Computed values

Formula  Symmetry  Case  Method  Remark  Surface formation energy [J m⁻²]  measured
K2Rh5B4(010) surface  Fmmm, #69  -  DFT-r2SCAN  -  0.93  -
CoGe2(10-10) surface  P-3m1, #164  10.5 Å thick film  MACE-MPA-0 (machine-learned potential)  -  0.36  -
PtNiCu2  C2/m  (010) surface, 3.9 Å film  optB88-vdW  doubtful: it includes the strain energy of another functional's geometry  2.30  -
orthorhombic TiNiSi(201) surface  -  spin-restricted  DFT-r2SCAN  -  2.62  -
ThPtGe3(110) surface  I4mm, #107  -  r²SCAN+rVV10  -  1.05  -
PtAl(110) surface  P4/mmm, #123  13.5 Å thick film  DFT (LDA)  doubtful: it includes the strain energy of another functional's geometry  1.28  -
ZrO2  Pca21  (100) surface, 10.6 Å film  AM05  doubtful: it includes the strain energy of another functional's geometry  1.42  ZrO2 (phase not stated): mean surface energy = 0.6 J/m²
BaCo2Ge2  I4/mmm  (001) surface, another cut, no spin  DFT-r2SCAN  -  1.04  -
Li2PdBi  F-43m  (110) surface  r²SCAN+rVV10  -  0.80  -
rock-salt PbTe  Fm-3m  (111) surface  r²SCAN+rVV10  -  0.47  -
BaPd2Si(110) surface  Pnma, #62  -  DFT-r2SCAN  perhaps lowered by a distortion  0.44  -
PtGe2(100) surface  Pnnm, #58  11.5 Å thick film  PET-OMAD-S (machine-learned potential)  -  1.62  -